Simulation summary

With LAK, we obtain for half-Heusler VCoGe a unit cell volume (12 atoms) of 169.7 Å³. Calculations on LiY3SiS7 (P63) with r2SCAN+rVV10 yield a unit cell volume (Z = 2) of 473.0 Å³.